With DFT (r2SCAN), we obtain for orthorhombic Y3Pd4Si4 (Immm, No. 71) a plasma frequency of 4.18 eV, a rms Fermi velocity of 4.80 ×10⁵ m/s, a resistivity times mean free path of 14.5 ×10⁻¹⁶ Ω m², a lowest plasma frequency of 3.71 eV, a highest plasma frequency of 4.65 eV and a resistivity times mean free path along best axis of 10.7 ×10⁻¹⁶ Ω m².
With DFT (r2SCAN), we obtain for tetragonal La3Ga2 (I4/mmm, No. 139) (ε_biax = -3% in the (001) plane) a lowest optical phonon at the zone centre (negative if imaginary) of 41.73 cm⁻¹.
With DFT (r2SCAN), we obtain for cubic CrCoNiGa (F-43m, No. 216) a mean Bader basin volume (Cr) of 10.2 Å³, a mean Bader basin volume (Co) of 12.3 Å³, a mean Bader basin volume (Ni) of 12.6 Å³ and a mean Bader basin volume (Ga) of 12.0 Å³.
Calculations on largely disordered NiSc on amorphous HfO2 with 2 O/nm² between them with r²SCAN with HSE06 band edges (remark: a learned potential made the glass; doubtful) yield a hole barrier of 4.419 eV.
Calculations on orthorhombic Ti3Ir2CuGaAl2 (Amm2, No. 38) with DFT (r2SCAN) yield a theoretical band gap of 0.00 eV.
With DFT-PBEsol, we obtain for rhombohedral BaCrF6 (R-3m, No. 166) (AFM, alternating (10-11) planes) a net magnetic moment of 0.00 μB/atom.
Calculations on Sr2GeSe4 (Ama2) (-2.25% biaxial strain in the (001) plane, other dimensions held) with DFT (r2SCAN) yield a lowest optical phonon at the zone centre (negative if imaginary) of 43.37 cm⁻¹, a mean electronic relative permittivity of 5.615 and a long-wavelength refractive index (mean over directions) of 2.370.
With DFT (r2SCAN), we obtain for hexagonal CrNi5 (P-62m, No. 189) a bulk modulus of 205 GPa.
Calculations on the interface of In0.1875Al0.8125As0.5625Sb0.4375 with In0.4375Al0.5625As0.75Sb0.25 (substrate: InP(001)) with HSE06 + SOC yield an electron barrier from the first layer into the second of -0.304 eV, a hole barrier from the first layer into the second of 0.002 eV, a theoretical first layer's gap of 1.549 eV and a theoretical second layer's gap of 1.247 eV.
Calculations on hexagonal Hf2Si (P6_3/mmc, No. 194) with DFT (r2SCAN) yield a field gradient Vzz (Si) of 0.98 ×10²¹ V/m² and a field gradient's asymmetry (Si) of 0.00.
Calculations on Ca2PtRhSi2 (P-4m2) (1 + 1 superlattice) with DFT-PBEsol yield a theoretical band gap of 0.00 eV.
With DFT (r2SCAN), we obtain for rhombohedral Ir2Pt5Ge3Si5 (R3m, No. 160) a volume of 17.2 Å³/atom.
Calculations on orthorhombic Nb2Al3 (Fdd2, No. 43) with DFT (r2SCAN) yield an absorption of a small sphere in water (400 to 700 nm) of 13 μm²/μm³ and an absorption of a small sphere in water (700 to 1350 nm) of 5.8 μm²/μm³.
With PET-OMAD-S (machine-learned potential), we obtain for rhombohedral RuPt2Al4 (R-3m, No. 166) (uniaxially strained by +2% along [0001]) an energy relative to the unstrained cell of 4.111 meV/atom and a uniaxial stress, positive in tension of 4.270 GPa.
Calculations on the AlSb(111)A/InP(111)B heterojunction, fit 4 with r²SCAN+rVV10 with HSE06 band edges yield a valence offset (film less substrate) of 0.762 eV and a conduction offset (film less substrate) of 0.935 eV.
Calculations on rhombohedral Mg2Zn3SSe4 (R3m, No. 160) (ε_biax = -0.8% in the (10-10) plane) with DFT-PBEsol yield an energy relative to the unstrained cell of 0.919 meV/atom and a mean in-plane stress, positive in tension of -0.800 GPa.
Calculations on electrons in Ag3AsS4 (P-43n) with HSE06 + SOC yield a Seebeck coefficient at 600 K (doping 1e+18 per cm³) of -398 μV/K, a Seebeck coefficient at 600 K (doping 1e+19 per cm³) of -208 μV/K and a Seebeck coefficient at 600 K (doping 1e+20 per cm³) of -76 μV/K.
With DFT (r2SCAN), we obtain for hexagonal YNiZn4 (P-6m2, No. 187) a volume of 15.8 Å³/atom.
Calculations on rhombohedral ordered Mg0.5Hg0.5S (R3m, No. 160) with DFT (r2SCAN) yield a shear modulus of 17.3 GPa, a Young's modulus of 47.2 GPa, a Poisson ratio of 0.37, a density of 4.94 g/cm³, a hydrostatic bulk modulus of 58.7 GPa and a universal anisotropy index of 1.3.
Calculations on F on Se's site in Cu2CdSnSe2S2 (C2) with r²SCAN with HSE06 band edges (remark: further charges may be stable) yield a transition level above valence band (+1/-1) of 0.81 eV and a transition level below conduction band (+1/-1) of 0.05 eV.
Calculations on a-As33Te67 (at.%) with r²SCAN+rVV10 (remark: a learned potential made the glass; its conductivities tend to be high) yield a Cahill-Pohl minimum thermal conductivity at 300 K of 0.23 W/(m K), a Cahill-Pohl minimum thermal conductivity at high temperature of 0.23 W/(m K), a longitudinal speed of sound of 2.11 km/s and a transverse speed of sound of 1.13 km/s.
With DFT (r2SCAN), we obtain for orthorhombic YCuHfS4 (Imma, No. 74) a mean Bader charge (Y) of 2.00 e, a mean Bader charge (Cu) of 0.62 e, a mean Bader charge (Hf) of 2.23 e and a mean Bader charge (S) of -1.21 e.
With r²SCAN+rVV10, we obtain for orthorhombic BiIn2Se4 (Imma, No. 74) (absolute temperature 300 K) (remark: metallic, and in good metals electrons carry most of the heat; the lattice part leaves out scattering by electrons, so may be too high) a lattice thermal conductivity within one 100 nm grain (a) of 0.64 W/(m K), a lattice thermal conductivity within one 100 nm grain (b) of 0.66 W/(m K) and a lattice thermal conductivity within one 100 nm grain (c) of 0.58 W/(m K).
Calculations on Vac_O in tetragonal Cu2MgO4 (I4_1/a, No. 88) with hybrid DFT (HSE06) (remark: further charges may be stable) yield a transition level above valence band (+2/+1) of 0.45 eV, a transition level below conduction band (+2/+1) of 1.67 eV, a transition level above valence band (+1/0) of 1.26 eV and a transition level below conduction band (+1/0) of 0.86 eV.
With DFT (r2SCAN), we obtain for rhombohedral YZn2MoO6 (R-3m, No. 166) a formation energy of -2.20 eV/atom.
With Boltzmann equation in the hybrid HSE06, we obtain for monoclinic La2ZnTiO6 (P2_1/c, No. 14) a share of the lattice thermal conductivity that is tunnelling between modes at 300 K by the Boltzmann equation in HSE06 of 16.41 %, a ratio of the lattice thermal conductivity in HSE06 at 300 K in the best direction to that in the worst of 1.34, a lattice thermal conductivity in HSE06 at 300 K in the worst direction of 2.64 W/(m K), a mean width of the phonons, as a share of their frequency, in HSE06 at 300 K of 3.9 % and a mean lattice thermal conductivity at 300 K by the Boltzmann equation in HSE06 of 3.12 W/(m K).
With hybrid DFT (HSE06), we obtain for Te_Sb in valentinite (Sb2O3) a transition level above valence band (+1/-3) of 2.16 eV and a transition level below conduction band (+1/-3) of 1.03 eV.
With r²SCAN+rVV10, we obtain for a-Al2O3–HfO2–Ta2O5 (45.8 mol% Al2O3, 47.3 mol% HfO2, 6.9 mol% Ta2O5) (remark: a learned potential made the glass) a harmonic heat capacity (100 K) of 0.143 J/(g K), a harmonic heat capacity (150 K) of 0.230 J/(g K), a harmonic heat capacity (200 K) of 0.304 J/(g K), a harmonic heat capacity (250 K) of 0.363 J/(g K), a harmonic heat capacity (300 K) of 0.409 J/(g K) and a harmonic heat capacity (400 K) of 0.470 J/(g K).
With DFT-PBEsol, we obtain for cubic VGaF3 (Pm-3m, No. 221) (ε_biax = -2% in the (001) plane) a volume of 13.1 Å³/atom.
With rev-vdW-DF2, we obtain for orthorhombic TiBrClI2 (Cmmm, No. 65) (2/2 superlattice) a theoretical band gap of 0.23 eV.
With r²SCAN with HSE06 band edges, we obtain for Sr vacancy in Sr2BiScO6 (P21/c) (in the growth that favours it most) a formation energy with Fermi level in mid gap of 3.25 eV.
With DFT (r2SCAN), we obtain for tetragonal CaRuSi (P4/nmm, No. 129) a states at the Fermi level per eV per atom of its element (Ca 3d) of 0.17, a states at the Fermi level per eV per atom of its element (Ru 4d) of 0.37 and a states at the Fermi level per eV per atom of its element (Si 3p) of 0.28.